Computed values

cubic ZnS (110) on top of rhombohedral Y<sub>6</sub>WO<sub>12</sub> (01-12) by r2SCAN+rVV10 with HSE06 band edges -> valence-band edge of ZnS above that of Y<sub>6</sub>WO<sub>12</sub> 1.68 eV, conduction-band edge of ZnS above that of Y<sub>6</sub>WO<sub>12</sub> 0.665 eV
monoclinic ScTaO<sub>4</sub> (010) on top of tetragonal ZrGeO<sub>4</sub> (001) by r2SCAN+rVV10 with HSE06 band edges -> valence-band edge of ScTaO<sub>4</sub> above that of ZrGeO<sub>4</sub> 0.22 eV, conduction-band edge of ScTaO<sub>4</sub> above that of ZrGeO<sub>4</sub> 0.19 eV
cubic SrCl<sub>2</sub> (110) on top of tetragonal HfO<sub>2</sub> (100), lattice match 2 by r2SCAN+rVV10 with HSE06 band edges -> valence-band edge of SrCl<sub>2</sub> above that of HfO<sub>2</sub> -0.413 eV, conduction-band edge of SrCl<sub>2</sub> above that of HfO<sub>2</sub> -0.0706 eV
cubic BaSe (100) on top of tetragonal Ga<sub>2</sub>AsP (100) [zincblende (110)], lattice match 3 by r2SCAN+rVV10 with HSE06 band edges -> valence-band edge of BaSe above that of Ga<sub>2</sub>AsP -0.865 eV, conduction-band edge of BaSe above that of Ga<sub>2</sub>AsP 0.0428 eV
tetragonal InGaP<sub>2</sub> (001) [zincblende (100)] on top of cubic MnSe (100) by r2SCAN+rVV10 with HSE06 band edges -> valence-band edge of InGaP<sub>2</sub> above that of MnSe 0.194 eV, conduction-band edge of InGaP<sub>2</sub> above that of MnSe -0.223 eV
P-31m SrSb2O6(10-12) on Fd-3m Si(100) by r2SCAN+rVV10 with HSE06 band edges -> valence-band edge of SrSb<sub>2</sub>O<sub>6</sub> above that of Si -3.93 eV, conduction-band edge of SrSb<sub>2</sub>O<sub>6</sub> above that of Si -0.193 eV
P21/m HfSe3(001) on I-42d CuGaS2(110) by r2SCAN+rVV10 with HSE06 band edges -> valence-band edge of HfSe<sub>3</sub> above that of CuGaS<sub>2</sub> 0.480 eV, conduction-band edge of HfSe<sub>3</sub> above that of CuGaS<sub>2</sub> -0.878 eV
tetragonal BaMoO<sub>4</sub> (001) on top of cubic MnSe (100) by r2SCAN+rVV10 with HSE06 band edges -> valence-band edge of BaMoO<sub>4</sub> above that of MnSe -4.14 eV, conduction-band edge of BaMoO<sub>4</sub> above that of MnSe -0.810 eV
orthorhombic OsP<sub>2</sub> (010) on top of cubic Si (111), lattice match 2 by r2SCAN+rVV10 with HSE06 band edges -> valence-band edge of OsP<sub>2</sub> above that of Si -0.964 eV, conduction-band edge of OsP<sub>2</sub> above that of Si -0.703 eV
trigonal SrMg<sub>2</sub>Sb<sub>2</sub> (0001) on top of rhombohedral Sb<sub>2</sub>TeSe<sub>2</sub> (0001) by r2SCAN+rVV10 with HSE06 band edges -> valence-band edge of SrMg<sub>2</sub>Sb<sub>2</sub> above that of Sb<sub>2</sub>TeSe<sub>2</sub> 0.896 eV, conduction-band edge of SrMg<sub>2</sub>Sb<sub>2</sub> above that of Sb<sub>2</sub>TeSe<sub>2</sub> 1.69 eV
cubic ZnSe (110) on top of monoclinic Bi<sub>2</sub>In<sub>4</sub>S<sub>9</sub> (001) by r2SCAN+rVV10 with HSE06 band edges -> valence-band edge of ZnSe above that of Bi<sub>2</sub>In<sub>4</sub>S<sub>9</sub> 0.51 eV
orthorhombic BaSiO<sub>3</sub> (001) on top of rhombohedral KHoS<sub>2</sub> (10-14) by r2SCAN+rVV10 with HSE06 band edges (remark: 4f levels left out) -> valence-band edge of BaSiO<sub>3</sub> above that of KHoS<sub>2</sub> -1.91 eV, conduction-band edge of BaSiO<sub>3</sub> above that of KHoS<sub>2</sub> 1.37 eV
Fm-3m CeO2(110) on Pnma LaGaO3(001) by r2SCAN+rVV10 with HSE06 band edges -> valence-band edge of CeO<sub>2</sub> above that of LaGaO<sub>3</sub> -0.19 eV, conduction-band edge of CeO<sub>2</sub> above that of LaGaO<sub>3</sub> -2.22 eV
P-6m2 GaSe(0001) on Pbam Ca2SnO4(010) by r2SCAN+rVV10 with HSE06 band edges -> valence-band edge of GaSe above that of Ca<sub>2</sub>SnO<sub>4</sub> 0.879 eV, conduction-band edge of GaSe above that of Ca<sub>2</sub>SnO<sub>4</sub> -1.82 eV
monoclinic Cu<sub>2</sub>GeSe<sub>3</sub> (010) on top of cubic NbRuSb (110) by r2SCAN+rVV10 with HSE06 band edges -> valence-band edge of Cu<sub>2</sub>GeSe<sub>3</sub> above that of NbRuSb 0.01 eV, conduction-band edge of Cu<sub>2</sub>GeSe<sub>3</sub> above that of NbRuSb -0.50 eV
orthorhombic Ba<sub>2</sub>ZnBi<sub>2</sub> (010) on top of 4H SiC (11-20) by r2SCAN+rVV10 with HSE06 band edges -> valence-band edge of Ba<sub>2</sub>ZnBi<sub>2</sub> above that of SiC 1.96 eV, conduction-band edge of Ba<sub>2</sub>ZnBi<sub>2</sub> above that of SiC -1.15 eV